Task: estimate the isotropic Eliashberg theory in r²SCAN result for TiAs2 in Pnnm.
Answer: superconducting temperature by isotropic Eliashberg theory in r2SCAN 0.0 K